First-principles data

Compound & Theory & Remark & Formation energy (E_form) [eV] \\
\hline
three-coordinated O vacancy next to the La dopant in the polar phase of HfO2 (Δμ(O) = −3 eV) & hybrid DFT (HSE06) & Fermi level 2 eV below the conduction edge & 2.77 \\